a ZrGe/diamond(100) stack was studied in r2SCAN meta-GGA, where its interface energy equals 2.93 J/m².